Calculated properties

Crystal, Space group, System, Theory, Cubic-to-harmonic force ratio in percent at classical thermal displacements, 4ph percentage of the scattering rate of heat-carrying modes, Wigner coherence term as a percentage of total κL
ScAsO4, #63, at T = 300 K, r2SCAN meta-GGA, 15, 4, 4
PdP2, C2/c, at 300 K, r2SCAN meta-GGA, 13, 8, 0.00
Ge2S3, #62, at T = 300 K, r2SCAN+rVV10, 15, 6, 5
ilmenite-type MnVO3, #2, at T = 600 K, r2SCAN+U, 23, 12, 17